Q: What does r²SCAN+rVV10 give for SiPF₇ (Pmn2₁)?
A: The magnetic moment is 0.00 μB per formula unit.

Task: estimate the r²SCAN+D3(BJ) result for WVS₂Se₂ (P-6m2).
Answer: net magnetic moment 0.95 μB/formula unit